PBEsol gives calcite-type scandium orthoborate a cell volume V (hexagonal axes, 30 atoms) of 299.2 Å³.
HSE06 gives Cd2ZnSeSTe (C2) a conventional cell volume of 665.0 Å³ and a number of atoms in the cell of 24.
r2SCAN+D3(BJ) gives C10H4Br2N4S4 (P21/c) a cell volume of 711.3 Å³, a number of formula units Z of 2 and a volume per atom of 14.82 Å³.
r2SCAN+rVV10 predicts that BaSn2Te4 (I422) has a cell volume (14 atoms) of 527.8 Å³ and a volume per atom of 37.70 Å³.
r2SCAN predicts that lead monotelluride (P6_3/mmc) has a unit cell volume (4 atoms) of 172.4 Å³ and a volume per atom of 43.09 Å³.
r2SCAN+U predicts that CaTi3O7 (Pnma) has a cell volume of 583.4 Å³ and a number of atoms in the cell of 44.
r2SCAN gives K2BeSiH6 (P3m1) a unit-cell volume (Z = 1) of 165.8 Å³ and a volume per atom of 16.58 Å³.
PET-OMAD-S (machine-learned potential) gives MgCdZn2S4 (I-42m) a cell volume of 341.0 Å³, a number of formula units Z of 2 and a volume per atom of 21.32 Å³.
HSE06 predicts that Tl4CdNb2O8 (P-4) has a unit-cell volume (Z = 1) of 373.8 Å³.
LDA predicts that tin ditelluride (R-3m) has a unit cell volume (hexagonal axes, Z = 3) of 264.7 Å³ and a volume per atom of 29.41 Å³.
r2SCAN+rVV10 gives RaAcCuTe3 (Cmcm) a conventional cell volume (24 atoms) of 859.0 Å³.
HSE06 gives IrCo4 (R-3m) a unit cell volume (hexagonal axes, Z = 3) of 187.2 Å³.